{"formula": "La4IrZn", "sg": "F-43m", "xc": "DFT-r2SCAN", "field gradient Vzz (Zn) [×10²¹ V/m²]": 0.23, "field gradient's asymmetry (Zn)": 0.00, "quadrupole coupling size (Zn) [MHz]": 0.671, "highest NQR line (Zn) [MHz]": 0.201}
{"formula": "KBaTaO4", "sg": "I4mm", "xc": "DFT-r2SCAN", "field gradient Vzz (K) [×10²¹ V/m²]": -0.03, "field gradient's asymmetry (K)": 0.00, "quadrupole coupling size (K) [MHz]": 0.044, "highest NQR line (K) [MHz]": 0.022, "field gradient Vzz (Ba) [×10²¹ V/m²]": -3.42, "field gradient's asymmetry (Ba)": 0.00}
{"formula": "AgGa2Al2", "sg": "R-3m", "xc": "DFT-r2SCAN", "field gradient Vzz (Ag) [×10²¹ V/m²]": 1.30, "field gradient's asymmetry (Ag)": 0.00, "field gradient Vzz (Ga) [×10²¹ V/m²]": -0.76, "field gradient's asymmetry (Ga)": 0.00, "quadrupole coupling size (Ga) [MHz]": 3.14, "highest NQR line (Ga) [MHz]": 1.57}
{"formula": "Ca6Ag5Sb", "sg": "Immm", "xc": "DFT-r2SCAN", "field gradient Vzz (Sb) [×10²¹ V/m²]": -1.42, "field gradient's asymmetry (Sb)": 0.89, "quadrupole coupling size (Sb) [MHz]": 18.6, "highest NQR line (Sb) [MHz]": 5.01}
{"formula": "Ba2MgPd4Bi3", "sg": "P-4m2", "xc": "r²SCAN+rVV10", "field gradient Vzz (Ba) [×10²¹ V/m²]": -1.34, "field gradient's asymmetry (Ba)": 0.60, "quadrupole coupling size (Ba) [MHz]": 7.66, "highest NQR line (Ba) [MHz]": 4.05, "field gradient Vzz (Mg) [×10²¹ V/m²]": 1.26, "field gradient's asymmetry (Mg)": 0.00}
{"formula": "Cs2RbVCl6", "sg": "Fm-3m", "xc": "r²SCAN+U+rVV10", "field gradient Vzz (Cl) [×10²¹ V/m²]": 8.10, "field gradient's asymmetry (Cl)": 0.23, "quadrupole coupling size (Cl) [MHz]": 16.0, "highest NQR line (Cl) [MHz]": 8.07}
{"formula": "Cs2PbCu2Br6", "sg": "C2/m", "xc": "r²SCAN+rVV10", "field gradient Vzz (Cu) [×10²¹ V/m²]": 9.90, "field gradient's asymmetry (Cu)": 0.00, "quadrupole coupling size (Cu) [MHz]": 52.7, "highest NQR line (Cu) [MHz]": 26.3}
{"formula": "Zr2Mn3Fe", "sg": "C2", "xc": "DFT-r2SCAN", "field gradient Vzz (Zr) [×10²¹ V/m²]": -2.25, "field gradient's asymmetry (Zr)": 0.97, "quadrupole coupling size (Zr) [MHz]": 9.56, "highest NQR line (Zr) [MHz]": 2.54, "field gradient Vzz (Fe) [×10²¹ V/m²]": -2.31, "field gradient's asymmetry (Fe)": 0.04}
{"formula": "C4H12FeN10S4", "sg": "P-1", "xc": "r²SCAN+rVV10", "field gradient Vzz (Fe) [×10²¹ V/m²]": 5.09, "field gradient's asymmetry (Fe)": 0.73}
{"formula": "Hf6Zr2N", "sg": "Fm-3m", "xc": "DFT-r2SCAN", "field gradient Vzz (Hf) [×10²¹ V/m²]": -12.2, "field gradient's asymmetry (Hf)": 0.00, "quadrupole coupling size (Hf) [MHz]": 994, "highest NQR line (Hf) [MHz]": 213, "field gradient Vzz (Zr) [×10²¹ V/m²]": 0.00, "field gradient Vzz (N) [×10²¹ V/m²]": 0.00}
{"formula": "Ba2MgPt3Sn4", "sg": "P-4m2", "xc": "DFT-r2SCAN", "field gradient Vzz (Ba) [×10²¹ V/m²]": 5.04, "field gradient's asymmetry (Ba)": 0.52, "quadrupole coupling size (Ba) [MHz]": 28.8, "highest NQR line (Ba) [MHz]": 15.0, "field gradient Vzz (Mg) [×10²¹ V/m²]": -0.54, "field gradient's asymmetry (Mg)": 0.00}
{"formula": "C10H16CoN2O4S4", "sg": "P2_1/c", "xc": "r²SCAN+rVV10", "field gradient Vzz (N) [×10²¹ V/m²]": -6.91, "field gradient's asymmetry (N)": 0.86, "quadrupole coupling size (N) [MHz]": 3.42, "highest NQR line (N) [MHz]": 3.30, "field gradient Vzz (Co) [×10²¹ V/m²]": -14.5, "field gradient's asymmetry (Co)": 0.65}
{"formula": "La6Pt13In4", "sg": "Im-3m", "xc": "DFT-r2SCAN", "field gradient Vzz (La) [×10²¹ V/m²]": 8.30, "field gradient's asymmetry (La)": 0.00, "quadrupole coupling size (La) [MHz]": 41.3, "highest NQR line (La) [MHz]": 8.86, "field gradient Vzz (In) [×10²¹ V/m²]": 21.8, "field gradient's asymmetry (In)": 0.00}
{"formula": "Na3Y3NpTe8", "sg": "R-3m", "xc": "r²SCAN+rVV10", "field gradient Vzz (Na) [×10²¹ V/m²]": -0.046, "field gradient's asymmetry (Na)": 0.15, "quadrupole coupling size (Na) [MHz]": 0.116, "highest NQR line (Na) [MHz]": 0.058, "field gradient Vzz (Y) [×10²¹ V/m²]": 0.33, "field gradient's asymmetry (Y)": 0.15}
{"formula": "Fe2AlSi", "sg": "P4/mmm", "xc": "DFT-r2SCAN", "field gradient Vzz (Si) [×10²¹ V/m²]": -0.85, "field gradient's asymmetry (Si)": 0.00}
{"formula": "La2Mg4CuAu", "sg": "Amm2", "xc": "DFT-r2SCAN", "field gradient Vzz (Cu) [×10²¹ V/m²]": 5.92, "field gradient's asymmetry (Cu)": 0.02, "quadrupole coupling size (Cu) [MHz]": 31.5, "highest NQR line (Cu) [MHz]": 15.7}
{"formula": "Y2ScPd2", "sg": "P4/mbm", "xc": "DFT-r2SCAN", "field gradient Vzz (Y) [×10²¹ V/m²]": -4.40, "field gradient's asymmetry (Y)": 0.95, "field gradient Vzz (Sc) [×10²¹ V/m²]": 1.84, "field gradient's asymmetry (Sc)": 0.00, "quadrupole coupling size (Sc) [MHz]": 9.79, "highest NQR line (Sc) [MHz]": 2.10}
{"formula": "BaSnSb2", "sg": "I4/mcm", "xc": "r²SCAN+rVV10", "field gradient Vzz (Sb) [×10²¹ V/m²]": -37.8, "field gradient's asymmetry (Sb)": 0.43, "quadrupole coupling size (Sb) [MHz]": 496, "highest NQR line (Sb) [MHz]": 144}
{"formula": "YPtSn3", "sg": "I4mm", "xc": "DFT-r2SCAN", "field gradient Vzz (Y) [×10²¹ V/m²]": -1.85, "field gradient's asymmetry (Y)": 0.00}
{"formula": "Rh2PdGe2", "sg": "P4/mbm", "xc": "DFT-r2SCAN", "field gradient Vzz (Rh) [×10²¹ V/m²]": -1.09, "field gradient's asymmetry (Rh)": 0.70, "field gradient Vzz (Pd) [×10²¹ V/m²]": -6.29, "field gradient's asymmetry (Pd)": 0.00, "quadrupole coupling size (Pd) [MHz]": 100, "highest NQR line (Pd) [MHz]": 30.1}
{"formula": "La2NI2F", "sg": "Ibam", "xc": "r²SCAN+rVV10", "field gradient Vzz (F) [×10²¹ V/m²]": -0.87, "field gradient's asymmetry (F)": 0.35}
{"formula": "Y3BS6", "sg": "Cmc2_1", "xc": "DFT-r2SCAN", "field gradient Vzz (B) [×10²¹ V/m²]": -0.114, "field gradient's asymmetry (B)": 0.87, "quadrupole coupling size (B) [MHz]": 0.112, "highest NQR line (B) [MHz]": 0.062}
{"formula": "CaAuZn2Al", "sg": "Imm2", "xc": "DFT-r2SCAN", "field gradient Vzz (Ca) [×10²¹ V/m²]": 1.80, "field gradient's asymmetry (Ca)": 0.10, "quadrupole coupling size (Ca) [MHz]": 1.78, "highest NQR line (Ca) [MHz]": 0.380, "field gradient Vzz (Al) [×10²¹ V/m²]": -0.90, "field gradient's asymmetry (Al)": 0.09}
{"formula": "Rb2Ca2BiP", "sg": "P4mm", "xc": "r²SCAN+rVV10", "field gradient Vzz (Ca) [×10²¹ V/m²]": -2.40, "field gradient's asymmetry (Ca)": 0.61, "quadrupole coupling size (Ca) [MHz]": 2.36, "highest NQR line (Ca) [MHz]": 0.487, "field gradient Vzz (Bi) [×10²¹ V/m²]": 18.4, "field gradient's asymmetry (Bi)": 0.00}